## ZnCr2Se4 (space group Fd-3m)
OFR2 results
spin moment at the Cr site: 2.77 Bohr magnetons
measured: ordered moment 3 μB (for Cr, 4.2 K)